PET-OMat-S (machine-learned potential) predicts that Mg2ScN (R-3m) has a unit-cell volume (hexagonal axes, 12 atoms) of 213.7 Å³.

r2SCAN meta-GGA gives ScCu4Au (P6_3mc) a unit-cell volume (Z = 2) of 164.8 Å³.

r2SCAN meta-GGA predicts that CdIn2Se2Te2 (C2) has a unit-cell volume of 461.4 Å³ and a number of atoms in the cell of 14.

r²SCAN+U gives Fe2CrVO6 (R3) a unit-cell volume (hexagonal axes, Z = 3) of 301.5 Å³.

r2SCAN meta-GGA gives HgZnGe2Bi4 (I-4) a unit-cell volume of 533.2 Å³ and a number of atoms in the cell of 16.

rev-vdW-DF2 predicts that PbCu2Te3 (P2_1/m) has a unit-cell volume (Z = 2) of 316.9 Å³ and a volume per atom of 26.41 Å³.

HSEsol predicts that CdCl2-type NiI2 (R-3m) has a unit-cell volume (hexagonal axes) of 268.8 Å³ and a number of formula units Z of 3.

r2SCAN meta-GGA predicts that AuCuIn2Te4 (I-42m) has a unit-cell volume (16 atoms) of 508.4 Å³.

r2SCAN meta-GGA predicts that RbLiBr2 (Cmcm) has a unit-cell volume of 506.6 Å³ and a number of formula units Z of 4.

r2SCAN meta-GGA predicts that pyrochlore yttrium pyrogermanate (Fd-3m) has a unit-cell volume (88 atoms) of 975.0 Å³.

DFT (PBEsol) gives CrPt2Al (P4/mmm) a unit-cell volume of 57.16 Å³, a number of formula units Z of 1 and a volume per atom of 14.29 Å³.

SCAN predicts that MgIrPtZn (F-43m) has a unit-cell volume (16 atoms) of 221.1 Å³.

DFT (PBEsol) gives TaNb3C2 (Pmc2_1) a unit-cell volume of 164.8 Å³ and a number of formula units Z of 2.

DFT (PBEsol) gives Ga4AlSb5 (Cm) (remark: doubtful: it relaxed to a cell whose proportions differ from the given one's by over 8%) a unit-cell volume of 574.3 Å³, a number of atoms in the cell of 20 and a volume per atom of 28.71 Å³.

r2SCAN meta-GGA predicts that Ca2CuSe3 (P3m1) has a unit-cell volume of 1870 Å³ and a number of formula units Z of 13.

r2SCAN meta-GGA predicts that Mn3Pt12Si (P4/mmm) has a unit-cell volume (16 atoms) of 237.6 Å³.

PET-OMat-S (machine-learned potential) gives TiNbN2 (Pmma) a unit-cell volume (8 atoms) of 82.37 Å³.

MACE-MPA-0 (machine-learned potential) gives Ti3V2Cr3 (Immm) a unit-cell volume of 221.7 Å³ and a number of formula units Z of 2.

r2SCAN meta-GGA gives InAlPSb (P21/m) a unit-cell volume of 184.4 Å³ and a number of atoms in the cell of 8.

r2SCAN meta-GGA predicts that Co2RuNiCu3 (Fmm2) has a unit-cell volume of 324.1 Å³ and a number of formula units Z of 4.

PET-OMat-S (machine-learned potential) predicts that C2Si3 (C2/m) has a unit-cell volume of 246.0 Å³ and a number of atoms in the cell of 20.

r2SCAN meta-GGA predicts that NaTi2O4 (Imm2) has a unit-cell volume (14 atoms) of 167.8 Å³.

PET-OMat-S (machine-learned potential) predicts that PtNi (P-6m2) has a unit-cell volume of 27.06 Å³, a number of formula units Z of 1 and a volume per atom of 13.53 Å³.

DFT (PBE) predicts that Ti2V2Si3Sn (Pm) has a unit-cell volume of 124.1 Å³, a number of atoms in the cell of 8 and a volume per atom of 15.51 Å³.

PBE+U gives Na4Fe3NiO8 (R-3m) a unit-cell volume (hexagonal axes, Z = 3) of 521.3 Å³ and a volume per atom of 10.86 Å³.

DFT-LDA gives alpha-zirconium a unit-cell volume (2 atoms) of 43.29 Å³.

r2SCAN meta-GGA predicts that Cs2TlGaH4 (Amm2) has a unit-cell volume (16 atoms) of 396.5 Å³.

HSEsol predicts that AgPb2Nb3O10 (Cm) has a unit-cell volume (128 atoms) of 1742 Å³ and a volume per atom of 13.61 Å³.

DFT (PBE) gives rocksalt hafnium nitride (Fm-3m) a unit-cell volume (Z = 4) of 94.07 Å³.

DFT (PBEsol) gives YNiGe2 (Cmcm) a unit-cell volume (16 atoms) of 276.0 Å³ and a volume per atom of 17.25 Å³.

DFT (PBE) predicts that TlAg3S2 (P-3m1) has a unit-cell volume of 169.7 Å³ and a number of atoms in the cell of 6.

MS2 predicts that wurtzite-stannite copper zinc silicon sulfide has a unit-cell volume of 285.6 Å³, a number of formula units Z of 2 and a volume per atom of 17.85 Å³.